Calculated properties

When WO3 (R3c) is calculated with r2SCAN+rVV10, the net magnetic moment is 0.00 μB/formula unit.
When ReVS4 (P-3m1) is calculated with PBE+D3(BJ) (remark: another spin order may be lower), the net magnetic moment is 0.65 μB/formula unit.
We ran LDA on cubic Cr₂FeS₄ (Fd3̄m) and found that its net magnetic moment is 2.06 μB/formula unit.
When tetragonal AgY₄ (I4/mmm) is calculated with r²SCAN, the net magnetic moment is 0.00 μB/formula unit.
We ran r²SCAN on rhombohedral Co₇GaLu₄ (R3̄m) and found that its net magnetic moment is 8.63 μB/formula unit.
When rhombohedral C₃LiN₁₅Na₈ (R3m) is calculated with r²SCAN, the net magnetic moment is 0.00 μB/formula unit.
When cubic Cl₆ThTl₂ (Fd3̄m) is calculated with GGA-PBE, the net magnetic moment is 0.00 μB/formula unit.
We ran r2SCAN+U on triclinic Na₂Cu₂Si₄O₁₁·2H₂O (P1̄) and found that its net magnetic moment is 0.00 μB/formula unit.
We ran HSE on monoclinic Co₃Ni₄Pt₂ (C2/m) (remark: doubtful: the cells may be in different spin or electronic states, so their differences needn't come from the stated change) and found that its net magnetic moment is 10.16 μB/formula unit.
We ran r²SCAN on tetragonal B₂Mn₅Ti₃ (P4/mbm) and found that its net magnetic moment is 8.34 μB/formula unit.
We ran r²SCAN on monoclinic Pt₇Rh₃ (C2/m) and found that its net magnetic moment is 5.62 μB/formula unit.
We ran GGA-PBE on HfTa4Ge3B (Cmcm) and found that its net magnetic moment is 0.00 μB/formula unit.
When Ho3Pd8Te4 (Pm-3m) is calculated with r²SCAN (remark: 4f moments left out), the net magnetic moment is 0.00 μB/formula unit.
We ran r2SCAN+U on monoclinic NiO₁₂P₄Zn (C2/c) and found that its net magnetic moment is 0.00 μB/formula unit.
When tetragonal MnO₄SnZn (P4₁22) is calculated with r2SCAN+U, the net magnetic moment is 0.00 μB/formula unit.
When triclinic Pd₁₃Sn₂ (P1̄) is calculated with r2SCAN+rVV10, the net magnetic moment is 0.00 μB/formula unit.
When monoclinic AsNaS₂ (C2/c) is calculated with r²SCAN, the net magnetic moment is 0.00 μB/formula unit.
We ran r²SCAN on orthorhombic Fe₃Ni₄Pt (Pmmm) (remark: another spin order may be lower) and found that its net magnetic moment is 11.96 μB/formula unit.
We ran TASK on rhombohedral CaIrO₃ (R3̄) (remark: other calculations of this phase find no net moment) and found that its net magnetic moment is 1.00 μB/formula unit.
When Cu2GaAlO2(AsO4)2 (P21) is calculated with r2SCAN+U, the net magnetic moment is 0.00 μB/formula unit.
We ran r2SCAN+rVV10 on In2GaPuI6 (R3) and found that its net magnetic moment is 0.00 μB/formula unit.
When orthorhombic AuCuIrNi₅ (Immm) is calculated with r²SCAN (remark: doubtful; another spin order may be lower), the net magnetic moment is 4.02 μB/formula unit.
When Fe3CoPtNi5 (Pm) is calculated with TASK (remark: another spin order may be lower), the net magnetic moment is 14.81 μB/formula unit.
When orthorhombic N₄Sc₂Sn₃ (Pmm2) is calculated with r2SCAN+rVV10, the net magnetic moment is 0.00 μB/formula unit.
When Sc2NbO5 (C2/m) is calculated with r²SCAN, the net magnetic moment is 0.00 μB/formula unit.
When Li2HgCl2 (I4/mmm) is calculated with r2SCAN+rVV10, the net magnetic moment is 0.00 μB/formula unit.
We ran r²SCAN on tetragonal In₃Sc₁₂Y (P4/mmm) and found that its net magnetic moment is 0.00 μB/formula unit.
When monoclinic AgBa₄Cu₅ (P2₁/m) is calculated with r²SCAN, the net magnetic moment is 0.00 μB/formula unit.
We ran optPBE-vdW on MnFe2Si (Pm-3m) (remark: not the ground state) and found that its net magnetic moment is 3.00 μB/formula unit.
When cubic Be₂Ge (Fm3̄m) is calculated with r²SCAN, the net magnetic moment is 0.00 μB/formula unit.
When triclinic F₄₈Ga₈Ta₇V (P1) is calculated with r²SCAN, the net magnetic moment is 0.00 μB/formula unit.
When tetragonal AgCs₂F₆Mg (P4/mmm) is calculated with r²SCAN, the net magnetic moment is 0.00 μB/formula unit.